First-principles data

Cu(111)/rock salt-structured KBr(110) stack
functional: r2SCAN+rVV10 with HSE06 band edges
ΦBn: 2.35 eV

nitrogen replacing silicon at the interface between Sc3Si5(11-20) and Si(001), 1.12×10¹⁴ per cm²
functional: DFT (r2SCAN)
remark: another sort of site lies lower; an idealized interface; this method failed its lab check
n-type SBH: 0.12 eV
p-type Schottky barrier height: 0.65 eV

a-Sn0.8Lu0.2O1.9/4H-SiC gate stack
functional: r2SCAN with hybrid band edges
remark: a learned potential made the glass; this method failed a lab check: barrier for electrons
conduction band lineup (Sn0.8Lu0.2O1.9 measured from 4H-SiC): -1.808 eV

P63/mmc Er(0001) on F-43m GaSb(110)
functional: r2SCAN+rVV10 with HSE06 band edges
remark: this method failed a lab check: a barrier's change between two metals on one substrate; 4f levels left out
ΦBn: 0.35 eV
ΦBp: 0.26 eV